{"compound": "rhombohedral BFO", "space_group": "R3c", "method": "PBEsol+U", "total moment μ_tot [μB per formula unit]": 0.00}
{"compound": "Rb2PtS2", "space_group": "Immm", "method": "r2SCAN+rVV10", "total moment μ_tot [μB per formula unit]": 0.00}
{"compound": "Cr2Al4O9", "space_group": "Pbam", "method": "DFT-r2SCAN", "remark": "another spin order may be lower", "total moment μ_tot [μB per formula unit]": 6.0}
{"compound": "monoclinic PdTe₄", "space_group": "P2/m", "method": "r2SCAN+rVV10", "total moment μ_tot [μB per formula unit]": 0.00}
{"compound": "monoclinic Tl₂Y₂UTe₆", "space_group": "C2/m", "method": "r2SCAN+rVV10", "total moment μ_tot [μB per formula unit]": 0.00}
{"compound": "Ba6InGa", "space_group": "I4/mmm", "method": "DFT-r2SCAN", "total moment μ_tot [μB per formula unit]": 0.00}
{"compound": "tetragonal Ba₇FeBi₂O₂", "space_group": "I4/mmm", "method": "DFT-r2SCAN", "remark": "doubtful; another spin order may be lower", "total moment μ_tot [μB per formula unit]": 4.62}
{"compound": "orthorhombic La₅V₃O₇S₆", "space_group": "Pmmn", "method": "DFT-r2SCAN", "remark": "the magnetic order is undecided", "total moment μ_tot [μB per formula unit]": 4.00}